Computed values

With r²SCAN, we obtain for VCuSi₂ [P4/nmm] an E_form of -0.32 eV/atom. With r²SCAN+U, we obtain for Na₂Mn(SO₄)₂ [C2/c] a net magnetization of 0.00 Bohr magnetons per atom. Calculations on AlPS4 [I-4] with HSE06 yield an E_form of -0.65 eV/atom. With HSE12s, we obtain for a (112̄0) slab of Co₂AgCu [R3m] (5.2 Å thin film) a calculated energy band gap of 0.00 eV. With r²SCAN+rVV10, we obtain for Ba₆TeSe₃S₂ [C2/m] a root-mean-square displacement of barium atoms along a at 298 K of 0.106 Å, a u_rms(Ba) along b at 298 K of 0.104 Å, a root-mean-square displacement of barium along the c axis at 298 K of 0.104 Å, a root-mean-square displacement of tellurium atoms along a at 298 K of 0.105 Å, a u_rms(Te) along b at 298 K of 0.102 Å and a root-mean-square displacement of tellurium along the c axis at 298 K of 0.099 Å. Calculations on Sc5IrCu4 [P4/mmm] with r²SCAN yield a mean atoms-in-molecules (AIM) charge on Sc of 1.53 e, a mean atoms-in-molecules (AIM) charge on Ir of -1.89 e and a mean atoms-in-molecules (AIM) charge on Cu of -1.44 e. With r²SCAN, we obtain for Sr3MoTe5 [P63/mcm] a largest atomic magnetic moment of 2.13 Bohr magnetons, a μ_0M_s of 0.00 T, a magnitude of the spin polarisation P at the Fermi energy of 0.00 % and a magnetic energy difference ΔE = E_other − E_FM (lowest-energy other order) of -154 meV per magnetic atom. With r²SCAN, we obtain for NbAg₂Au₈ [C2/m] a plasma energy ħω_p of 2.71 eV, a square root of the mean-square Fermi velocity of 3.89 ×10⁵ m/s, a λ × ρ_0 of 28.9 ×10⁻¹⁶ Ω m², a lowest free-carrier plasma energy of 2.09 eV, a maximum plasma frequency of 3.10 eV and a ρλ along the most favorable axis of 21.9 ×10⁻¹⁶ Ω m².